HSE06 hybrid DFT gives a random mixed crystal of BiSbMgO6 (P42/mnm) a calculated band gap of 1.7 eV.